At the LDA level, a two-dimensional crystal of TiP$_2$O$_6$F$_2$ [P$\bar{3}$m1] (2 layers thick) shows a m$_h$* (harmonic average over directions) of 1.241 m_0.

According to r²SCAN, Ni$_3$MnZr$_2$ [P6$_3$/mmc] has an average volume per atom of 14.4 Å³ per atom.

According to r²SCAN, InGaNAs [Pmn2$_1$] ((001) biaxial strain, ε$_∥$ = -3%, ε$_⊥$ = 0) has a density of states within about 0.2 eV of the Fermi energy of 0.014 states/eV per atom, an energy relative to the unstrained structure of 24.59 meV atom⁻¹ and a mean biaxial stress (tension positive) of -7.500 GPa.

According to r²SCAN+rVV10 with HSE06 band edges, a CaZrO$_3$(010)/Bi$_2$OS$_2$(001) junction has a valence band step from Bi$_2$OS$_2$ to CaZrO$_3$ of -1.93 eV and a conduction band step from Bi$_2$OS$_2$ to CaZrO$_3$ of 2.76 eV.

According to r²SCAN+rVV10, C$_{10}$H$_{11}$F$_3$O$_2$S [P2$_1$] has an average volume per atom of 9.6 Å³ per atom.

According to the study of a defect (r²SCAN+rVV10, against HSE06's band edges), Ag-site Pd in AgBaP [P6$_3$/mmc] has a defect formation energy for a midgap Fermi level, minimized over the allowed atomic chemical potentials of -0.02 eV.

At the r²SCAN level, VPt12In3 [P4/mmm] shows a bulk resistivity times mean free path along the axis where the product is largest of 22.5 ×10⁻¹⁶ Ω m² and a current spin polarisation P of -1 %.

According to r²SCAN, MgHf2Ir2 [P4/mbm] has a bulk resistivity times mean free path along the axis where the product is largest of 20.9 ×10⁻¹⁶ Ω m².

At the r²SCAN level, AuOF [R$\bar{3}$] (at T = 300 K) shows a median MFP of heat-carrying phonons of 68 nm, a median v$_g$ (heat carriers) of 2.0 km/s and a median relaxation time of heat-carrying phonons of 26 ps.

According to r²SCAN, BeCo on amorphous ZrO2 (remark: a learned potential made the glass; this method failed a lab check: effective work function on HfO₂) has an effective work function of 4.165 eV.

According to r²SCAN, Sc4RuZnGa2 [R-3m] has a Sc 3d contribution to N(E$_F$) in states per eV per Sc atom of 0.59, a Ru 4d contribution to N(E$_F$) in states per eV per Ru atom of 0.33, a Zn 3d contribution to N(E$_F$) in states per eV per Zn atom of 0.011, a Ga 4s contribution to N(E$_F$) in states per eV per Ga atom of 0.025 and a Ga 4p contribution to N(E$_F$) in states per eV per Ga atom of 0.16.

According to r²SCAN, Pt$_2$Fe [I4/mmm] has a magnetic moment of 1.30 μB/atom.

According to MACE-MPA-0 (machine-learned potential), MgRb$_2$SiTe$_4$ [I$\bar{4}$2m] has a lowest optical-branch frequency at the BZ center (negative for an imaginary mode) of 15.44 cm^-1.

According to r²SCAN, NiSi on InGaAs2(001) has an interfacial energy σ of 1.23 J m-2.

At the GGA-PBEsol level, LaLuCo2Si2 [Imma] shows a cell parameter a of 5.443 Å, a unit cell dimension b of 5.450 Å, a mass per unit volume of 7.649 g/cm³, an average nearest-neighbor distance ⟨d$_{NN}$⟩ of 2.494 Å and a mean separation ⟨d⟩ between lanthanum and its 18 closest neighbors of 3.420 Å.

At the Boltzmann equation in PET-OMat, on a structure that the potential relaxed and DFT didn't level, V$_2$CoMgBa$_2$F$_{14}$ [C2/c] (temperature: 300) (remark: without scattering by spins) shows an average lattice thermal conductivity at 300 K from the Boltzmann transport equation with a machine-learned potential of 0.93 W/(m·K), a highest principal lattice thermal conductivity at 300 K from the Peierls–Boltzmann equation with a machine-learned force field of 1.14 W/(m·K), a Boltzmann-transport lattice thermal conductivity κ$_l$ along the poorest-conducting direction at 300 K from a machine-learned force field of 0.71 W/(m·K), an anisotropy factor κ$_{lat}$(max)/κ$_{lat}$(min) at T = 300 K from the BTE with MLIP force constants of 1.61, an orientation-averaged phonon thermal conductivity at 300 K excluding phonon-isotope scattering (BTE with MLIP force constants) of 0.93 W/(m·K) and a κ$_{ph}$(300 K) along a from Boltzmann transport with a machine-learned force field of 0.71 W/(m·K).

At the r²SCAN+rVV10 with HSE06 band edges level, Mg-site Al in MgSr$_2$As$_2$ [Cmc2$_1$] (Δμ at the growth limit of lowest defect ΔH$_f$) shows a formation energy at the VBM for charge state +1 of -0.72 eV, a formation energy at the VBM for charge state 0 of 1.10 eV and a formation energy at the VBM for charge state -1 of 3.18 eV.

According to r²SCAN, Rh$_9$CrV$_2$ [P4/mmm] has a stiffness coefficient c$_{11}$ of 412 GPa, a stiffness coefficient c$_{12}$ of 182 GPa, a stiffness coefficient c$_{13}$ of 184 GPa, a stiffness coefficient c$_{33}$ of 415 GPa, a stiffness coefficient c$_{44}$ of 198 GPa and a stiffness coefficient c$_{66}$ of 203 GPa.

At the r²SCAN level, a neutral Cu vacancy defect in InHg$_2$CuS$_4$ [Pmn2$_1$] (μ_Cu at the Cu-rich limit) shows a formation energy E$_f$ of 1.12 eV.

At the r²SCAN level, Y$_3$LuO$_6$ [C2] (remark: signs depend on the cell's orientation) shows a r$_{12}$^ion of 0.15 pm/V, a r$_{61}$^ion of 0.10 pm/V, a r$_{22}$^ion of 0.09 pm/V, a r$_{43}$^ion of -0.04 pm/V, a r$_{63}$^ion of 0.04 pm/V and a r$_{41}$^ion of -0.04 pm/V.

According to r²SCAN, ZnSrF$_5$ [C2/c] has a distance to the convex hull of 59 meV atom⁻¹, a cohesive energy per atom of 3.97 eV/atom and a mass per unit volume of 3.72 g/cm³.

At the r²SCAN+U level, MnTi(SO4)3 [R3c] shows an electron effective mass m* of 6.20 m_0.

At the r²SCAN+rVV10 level, Na3Pr2TbTe6 [C2/m] (remark: 4f levels left out) shows a theoretical E$_g$ (direct) of 1.90 eV, a theoretical fundamental gap including spin–orbit effects of 1.10 eV and a theoretical direct band gap with SOC of 1.81 eV.

According to r²SCAN, Sc$_3$SiTe$_2$ [C2/m] has an imaginary part of the dielectric constant due to interband transitions at 3 eV of 10 and an imaginary part of the dielectric constant due to interband transitions at 5 eV of 7.8.

According to r²SCAN, In$_5$Ag$_5$Sr$_2$ [Pmmm] has an imaginary part of the dielectric constant due to interband transitions at 3 eV of 8.5 and an imaginary part of the dielectric constant due to interband transitions at 5 eV of 3.8.

According to GGA-PBEsol, AlLaTe$_2$ [Pm] has a m$_h$* (harmonic average over directions) of 0.126 m_0, a G$_{Hill}$ of 35.15 GPa, a Hill Young's modulus E$_H$ of 86.92 GPa, a Poisson's ratio (Hill) of 0.236 and a longitudinal acoustic velocity (polycrystalline average) of 4.049 km/s.

According to r²SCAN+rVV10, HgAg$_2$GeTeSe$_3$ [Cm] has a DOS at E$_F$ with SOC of 0.00 per eV per atom.

At the r²SCAN level, CuTi$_2$O$_{10}$P$_2$ [P2$_1$/c] shows an average volume per atom of 11.7 Å³ per atom.

According to r²SCAN, TiGa6 [P63/mmc] has a bare intraband plasma frequency ħω_p of 5.18 eV, a smallest eigenvalue of the unscreened plasma frequency tensor of 4.34 eV, a lowest plasmon energy of 14.57 eV, a solar absorptance α$_s$ (opaque) of 35 %, a daylight transmission at 10 nm thickness of 12 % and a width of the photon-energy range with hyperbolic dispersion of 0.00 eV.

According to HSE12s, As$_2$SeO$_6$ [Ccce] has a theoretical energy gap of 2.67 eV.

At the r²SCAN+SOC level, free carriers (electrons) in N$_2$H$_8$NaAlF$_6$ [Fm$\bar{3}$m] shows a Seebeck coefficient α for a doping density of 1e+18/cm³ at 600 K of -503 uV/K, a Seebeck coefficient α for a doping density of 1e+19/cm³ at 600 K of -307 uV/K and a Seebeck coefficient α for a doping density of 1e+20/cm³ at 600 K of -130 uV/K.

At the r²SCAN+rVV10 level, ThLi$_2$Sb$_2$ [P$\bar{3}$m1] shows an EFG asymmetry parameter η at the Sb site of 0.00, a Sb quadrupolar coupling magnitude of 15.3 MHz and a highest nuclear quadrupole resonance frequency of antimony of 4.59 MHz.